DFT results

## intermetallic Co3Ir5 [#15]
r2SCAN meta-GGA results
net moment: 7.53 μB/formula unit